Calculated properties

Formula  Symmetry  Theory  Result
In2BiSb  P-4m2, tetragonal  GGA-PBEsol  coefficient of linear expansion at room temperature averaged over the three principal axes 4.634 ×10⁻⁶ K⁻¹; mode-averaged Grüneisen parameter at room temperature 0.486; constant-pressure heat capacity (Cp) at room temperature 97.44 J/(mol K); entropy S at T = 298.15 K 190.80 J/(mol K)
Hf3Pd2Al3  P-62m, hexagonal  PBEsol+DMFT  coefficient of the T-linear term in the electronic heat capacity 11.128 mJ/(mol K²)
CrAl3  C2/m  r²SCAN  distance to the convex hull 56 meV/atom; E_coh 3.71 eV/atom; N(EF) 0.38 per eV per atom; Sommerfeld parameter γ from the bare DOS at EF 3.64 mJ/(mol K²); calculated density 3.73 g/cc
NiCrCl6  P-31m  r²SCAN+U+rVV10  distance to the convex hull 123 meV/atom; N(EF) 0.55 per eV per atom; Sommerfeld parameter γ from the bare DOS at EF 10.32 mJ/(mol K²); calculated density 3.01 g/cc
Sr6ZnBi2  P-62m, hexagonal  r²SCAN+rVV10  distance to the convex hull 43 meV/atom; E_coh 2.70 eV/atom; N(EF) 0.47 per eV per atom; Sommerfeld parameter γ from the bare DOS at EF 9.99 mJ/(mol K²); calculated density 4.88 g/cc; formation energy per atom including spin-orbit coupling -0.634 eV/atom
Sc6GaAs2S3  C2/m, monoclinic  r²SCAN  distance to the convex hull 43 meV/atom; E_coh 5.15 eV/atom; N(EF) 0.28 per eV per atom; Sommerfeld parameter γ from the bare DOS at EF 7.9 mJ/(mol K²); calculated density 4.21 g/cc
V4CuAlC2  P-6m2, hexagonal  r²SCAN  distance to the convex hull 86 meV/atom; E_coh 5.61 eV/atom; N(EF) 0.59 per eV per atom; Sommerfeld parameter γ from the bare DOS at EF 11.20 mJ/(mol K²); calculated density 5.71 g/cc
Pd4Pt4In  I4/mmm, tetragonal  r²SCAN  distance to the convex hull 1 meV/atom; E_coh 4.86 eV/atom; N(EF) 1.00 per eV per atom; Sommerfeld parameter γ from the bare DOS at EF 21.24 mJ/(mol K²); calculated density 15.75 g/cc; formation energy per atom including spin-orbit coupling -0.240 eV/atom